First-principles data

Calculations on the strontium magnesium oxide SrMgO2 (I4_1/amd) with r2SCAN yield a ρ of 4.399 g/cm³, a mean NN distance of 2.128 Å, a unit cell dimension a of 4.884 Å, a c-axis lattice parameter of 9.109 Å and a mean bond length between the Mg site and its 6 nearest neighbours of 2.310 Å.

Calculations on the tantalum sulfide Ta9S5 (Aem2) with r2SCAN yield a ρ of 11.80 g/cm³, a signed distance to the hull of all other phases (positive above) of 29 meV atom⁻¹, a cohesive energy of 6.93 eV per atom and an electronic density of states at the Fermi level N(EF) of 0.21 per eV per atom.

Calculations on BiRuO4 (Fdd2) with r2SCAN yield a ρ of 8.10 g/cm³, a signed distance to the hull of all other phases (positive above) of 119 meV atom⁻¹, a cohesive energy of 4.40 eV per atom and an electronic density of states at the Fermi level N(EF) of 0.15 per eV per atom.

Measurements on WTe2 (orthorhombic, Pmn21) find a density of 9.43 g/cm³ (298 K). Calculations on WTe2 (P31m) with r²SCAN+rVV10 yield a ρ of 9.23 g/cm³, a cohesive energy of 4.46 eV per atom and an electronic density of states at the Fermi level N(EF) of 0.173 per eV per atom.

With r2SCAN, we obtain for a-Fe76P24 (remark: a learned potential made the glass) a mass density of 7.036 g/cm³ and an energy of formation from the elements of -0.143 eV per atom.

Measurements on CdGeAs2 (I-42d) find a density of 5.6 g/cm³ (chalcopyrite, 298 K, crystalline). Calculations on chalcopyrite CdGeAs2 with r²SCAN+rVV10 yield a ρ of 5.58 g/cm³, a signed distance to the hull of all other phases (positive above) of -15 meV atom⁻¹ and a cohesive energy of 3.01 eV per atom.

With r2SCAN, we obtain for Cu5Ge2Se7 (C2) a ρ of 5.67 g/cm³, a signed distance to the hull of all other phases (positive above) of -2 meV atom⁻¹, a cohesive energy of 3.52 eV per atom and an electronic density of states at the Fermi level N(EF) of 0.36 per eV per atom.

Calculations on the calcium nitride Ca8N5 (C2/m) with r2SCAN yield a ρ of 2.42 g/cm³, a signed distance to the hull of all other phases (positive above) of 62 meV atom⁻¹, a cohesive energy of 4.00 eV per atom and an electronic density of states at the Fermi level N(EF) of 0.19 per eV per atom.

Calculations on the Nd-Bi compound NdBi2 (Cmce) with r²SCAN+rVV10 yield a ρ of 9.85 g/cm³, a signed distance to the hull of all other phases (positive above) of 18 meV atom⁻¹ and an electronic density of states at the Fermi level N(EF) of 0.29 per eV per atom.

Calculations on the magnesium gallium nitride Mg3GaN3 (R3m) with r2SCAN yield a ρ of 3.62 g/cm³, a signed distance to the hull of all other phases (positive above) of 49 meV atom⁻¹ and a cohesive energy of 3.99 eV per atom.

With r2SCAN, we obtain for ordered Hf0.25Zr0.75S1.5Se0.5 (R-3m) a ρ of 4.568 g/cm³, a mean NN distance of 2.577 Å, a unit cell dimension a of 7.513 Å, a c-axis lattice parameter of 17.90 Å and a mean bond length between the Hf site and its 6 nearest neighbours of 2.546 Å.

With r²SCAN+U, we obtain for the nickel platinum oxide NiPtO3 (C2/m) a ρ of 8.98 g/cm³ and a signed distance to the hull of all other phases (positive above) of 126 meV atom⁻¹.

Calculations on Ag2InBSe4 (I-4) with r2SCAN yield a ρ of 5.81 g/cm³.

Calculations on As2SeOBr2 (Pm) with HSE06+D3 yield a ρ of 4.414 g/cm³, a mean NN distance of 2.254 Å, a unit cell dimension a of 5.423 Å, a unit-cell edge length b of 3.664 Å, a c-axis lattice parameter of 7.725 Å and a conventional unit-cell parameter β of 97.43 degrees.

With r²SCAN+rVV10, we obtain for ordered SnS0.5Se1.5 (P-3m1) a ρ of 5.479 g/cm³, a mean NN distance of 2.661 Å, a unit cell dimension a of 7.566 Å, a c-axis lattice parameter of 6.191 Å and a mean bond length between the Sn site and its 6 nearest neighbours of 2.678 Å.

Calculations on the Sc-Rh-Zn compound Sc2RhZn (P4/mmm) with r2SCAN yield a ρ of 6.135 g/cm³, a mean NN distance of 2.815 Å, a unit cell dimension a of 3.229 Å, a c-axis lattice parameter of 6.703 Å and a mean bond length between the Rh site and its 8 nearest neighbours of 2.797 Å.

Calculations on the titanium niobium antimonide Ti3Nb2Sb (P-3m1) with r2SCAN yield a ρ of 7.02 g/cm³, a signed distance to the hull of all other phases (positive above) of 42 meV atom⁻¹, a cohesive energy of 5.16 eV per atom and an electronic density of states at the Fermi level N(EF) of 0.67 per eV per atom.

With r2SCAN, we obtain for Tl3ScF6 (Fm-3m) a ρ of 6.57 g/cm³.

With r²SCAN+rVV10, we obtain for Ag7Bi8As9 (Pm) a ρ of 8.81 g/cm³, a signed distance to the hull of all other phases (positive above) of 36 meV atom⁻¹, a cohesive energy of 2.92 eV per atom and an electronic density of states at the Fermi level N(EF) of 0.12 per eV per atom.

With r²SCAN+rVV10, we obtain for the potassium bismuth oxide KBiO3 (R-3c) (no spin) a ρ of 5.84 g/cm³ and a cohesive energy of 3.72 eV per atom.

When Mn3Ir (L12 (AuCu3 type), Pm-3m) is measured, the density is 11070 kg/m³. Calculations on the Mn-Ir compound Mn3Ir (P4/mmm) with r2SCAN yield a ρ of 10.4 g/cm³.

With r2SCAN, we obtain for the lead molybdenum oxide PbMoO2 (C2/m) a ρ of 8.75 g/cm³ and a cohesive energy of 4.86 eV per atom.

With r²SCAN+rVV10, we obtain for melt-quenched amorphous Ge8Sb9Te83 (remark: a learned potential made the glass) a mass density of 5.670 g/cm³, a modulus of elasticity of 21.103 GPa, an average number of nearest neighbors per atom of 2.436, an average bond length d_avg of 2.809 Å and an energy of formation from the elements of 0.079 eV per atom.

With r2SCAN, we obtain for the Li-Fe-Ni compound LiFe3Ni12 (Im-3m) a ρ of 8.48 g/cm³, a signed distance to the hull of all other phases (positive above) of -3 meV atom⁻¹, a cohesive energy of 4.56 eV per atom and an electronic density of states at the Fermi level N(EF) of 0.44 per eV per atom.